Formula	Symmetry	Case	Functional	Remark	Lowest Γ-point phonon frequency excluding acoustic modes (imaginary reported as negative) [1/cm]
I2Br	C2, #5	+2% uniaxial deformation along [010]	HSE06+D3	doubtful: it relaxed to a cell whose proportions differ from the given one's by over 8%	19.20